Computed values

crystal	space group	case	functional	result
rhombohedral LaRbO2	R-3m, No. 166	temperature: 600 K	r2SCAN meta-GGA	median phonon group velocity (heat-carrying modes, minimum-κ direction) 1.6 km/s; median relaxation time τ of the heat carriers in the most thermally resistive direction 4.0 ps
AlTe	C2/m	at 300 K	r²SCAN+rVV10	median phonon group velocity (heat-carrying modes, minimum-κ direction) 0.70 km/s; median relaxation time τ of the heat carriers in the most thermally resistive direction 41 ps
monoclinic sodium iron(III) sulfate	C2/m, No. 12	temperature: 300 K	r²SCAN+U	median phonon group velocity (heat-carrying modes, minimum-κ direction) 1.4 km/s
orthorhombic bismuth metasilicate	Cmc21, No. 36	temperature: 300 K	r2SCAN meta-GGA	median speed of the phonons responsible for heat conduction along the easiest heat-flow direction 2.6 km/s; τ_median of heat carriers along the axis of largest κ 0.88 ps
monoclinic tin selenide	P21/m, No. 11	temperature: 300 K	r²SCAN+rVV10	median speed of the phonons responsible for heat conduction along the easiest heat-flow direction 1.4 km/s; τ_median of heat carriers along the axis of largest κ 4.3 ps
β-selenium dioxide	-	temperature: 300 K	r²SCAN+rVV10	median phonon group velocity (heat-carrying modes, minimum-κ direction) 1.3 km/s
SrPtTeO6	P312	at 600 K	r2SCAN meta-GGA	median speed of the phonons responsible for heat conduction along the easiest heat-flow direction 2.1 km/s; τ_median of heat carriers along the axis of largest κ 6.7 ps
trigonal Mo2SeS3	P3m1, No. 156	temperature: 600 K	r²SCAN+rVV10	median speed of the phonons responsible for heat conduction along the easiest heat-flow direction 3.0 km/s; τ_median of heat carriers along the axis of largest κ 16 ps